Computed values

Formula; Symmetry; Case; Functional; Remark; Result
monoclinic GeSb4S7; P21/m; -; HSE06 + SOC; -; intrinsic S at T = 900 K (DOS scattering model) -775 uV/K
La2O2Se (01-11) (P-3m1)/Ga2Se3 (010) (Cc) junction; -; -; r2SCAN+rVV10; -; "work of interfacial separation 0.57 J m⁻²; shortest nearest-neighbor distance across the interface 1.90 angstrom; interface dipole Δ -1.31 eV"
cubic He; Fm-3m; -; r2SCAN+rVV10 shifted to the HSE06 gap; -; "refractive index in the long-wavelength limit 1.02; high-frequency dielectric constant 1.04; n(589 nm) 1.02; Abbe no. 210; threshold energy for direct absorption of 1 per micrometer 17.65 eV; calculated E_onset − Eg 0.34 eV"
tetragonal Hf2AgZn2; P4/mbm; -; DFT-r2SCAN; metallic, and in good metals electrons carry most of the heat; "B/G ratio 2.04; vl 4.32 km/s; transverse elastic wave velocity vt 2.35 km/s; Debye sound velocity vD 2.62 km/s; Debye temp. 299 K; amorphous limit of the lattice thermal conductivity 0.74 W m⁻¹ K⁻¹"
Sr2Cu3O5; Immm; -; DFT-r2SCAN; -; "Δa/a (%) per 1% ΔV/V 0.54; Δb/b (%) per 1% ΔV/V 0.16; percentage change in lattice constant c for a volume change of 1% 0.30"
monoclinic K2Cr2AsSe6; C2/m; -; r2SCAN+rVV10; -; μ_Cr 2.81 Bohr magnetons
monoclinic KAmSiS4; P21; -; r2SCAN+rVV10; -; "potassium 3p occupation number per atom 6.0; normalized first moment of the occupied K 3p projected density of states about the VBM -13.34 eV; americium 6d occupation number per atom 1.9; americium 5f occupation number per atom 6.3; normalized first moment of the occupied Am 5f projected density of states about the VBM -0.80 eV; silicon 3p occupation number per atom 2.2"
cubic double perovskite Sr2AlNbO6; -; +2.25% biaxial strain in the (111) plane, other dimensions held; HISS; doubtful: the result may have an error that comes from the set-up or the analysis; CBM effective mass 0.92 m_0
film of crystalline Ta3ZrN4 on a-HfO2, interfacial oxygen 2 nm⁻²; -; -; r2SCAN with HSE06 band edges; "a learned potential made the glass; doubtful"; p-type SBH 2.918 eV
LaMg2Ga6; P6/mmm; -; DFT-r2SCAN; -; mean interband ε″ (800–2500 nm) 28
(210) tetragonal Ta5As4 surface; I4/m; -; r2SCAN+rVV10; -; electron work function 3.94 eV
CrN (100) (Fm-3m)/Sr3P4 (110) (Fdd2) junction; -; -; r2SCAN+rVV10; -; "work of interfacial separation 0.926 J m⁻²; shortest nearest-neighbor distance across the interface 2.49 angstrom; interface dipole Δ 0.696 eV"
monoclinic Ti2GaSi; P21/m; -; DFT-r2SCAN; -; mean atomic volume 15.6 Å^3/atom
orthorhombic Cu2POF5; Imm2; -; DFT-PBEsol; -; lowest zone-center optical phonon frequency (negative if imaginary) -151.4 1/cm
tetragonal ZrTi2GaC; P4/mmm; -; DFT-r2SCAN; -; ΔHf -0.67 eV per atom
NiAl (110) deposited on TaSi2 (11−21) (C40 structure); -; -; r2SCAN+rVV10; -; "work of separation (WoS) 3.16 J m⁻²; work of adhesion (lesser of the work of separation and twice the metal surface energy) 3.16 J m⁻²; contact angle 54 degrees; film–substrate separation 1.78 angstrom"
cubic Pt4AlGa3Ge4; P-43m; +2% uniaxial strain along [001]; CHGNet 0.3.0 (machine-learned potential); without LO-TO splitting; highest phonon wavenumber at q = 0 (without LO–TO splitting) 165 1/cm
tetragonal CrNi4; I4/m; -; DFT-r2SCAN; -; "modulus of rigidity 101 GPa; Young's modulus (Y) 260 GPa; Poisson's ratio (μ) 0.28; mass per unit volume 8.81 g/cm^3; bulk modulus B 200 GPa; A^U 0.99"
LuMg (111) (Pm-3m)/ZnV2O6 (10-1) (C2/m) junction; -; -; r2SCAN+rVV10; this method failed a lab check: work of separation; work of interfacial separation 5.79 J m⁻²
orthorhombic TaMoCuPt; Pmmm; -; DFT-PBEsol; -; mean atomic volume 14.7 Å^3/atom
trigonal AgGaP2Se6; P-31c; chlorine-for-selenium substitution (Cl_Se); r2SCAN+rVV10 with HSE06 band edges; further charges may be stable; "transition level (-/+) above Ev 0.89 eV; transition level (-/+) below Ec 0.47 eV"
hexagonal AgAuAl2O4; P-6m2; electrons; r2SCAN + SOC; The undoped crystal's own electrons and holes change the coefficient by 10 μV/K or more up to 10¹⁸ per cm³ at 600 K and up to 10¹⁹ at 900 K, and the second set's often at heavier doping and lower temperature too. Those values hang on the gap, and on giving electrons and holes the same relaxation time. r2SCAN usually makes a gap too narrow. HSE06 gives these bands a gap of 1.36 eV; "thermopower S with 1e+18 carriers/cm³ at 600 K -465 uV/K; thermopower S with 1e+19 carriers/cm³ at 600 K -351 uV/K; thermopower S with 1e+20 carriers/cm³ at 600 K -168 uV/K"
2D heterostructure SnS/SnS2; -; -; r2SCAN+rVV10; unreliable, as it has next to no gap; "interlayer binding energy 16.0 meV/Å²; interfacial distance 3.31 angstrom; interface dipole Δ -0.250 eV"
triclinic Au8ZnAl2; P-1; -; DFT-r2SCAN; -; "principal component of the electric field gradient at the zinc site 6.07 ×10²¹ V/m²; asymmetry parameter of the electric field gradient at Zn 0.37; Zn quadrupolar coupling constant CQ (absolute value) 17.9 MHz; highest nuclear quadrupole resonance frequency of zinc 5.24 MHz; principal component of the electric field gradient at the aluminum site -1.00 ×10²¹ V/m²; asymmetry parameter of the electric field gradient at Al 0.68"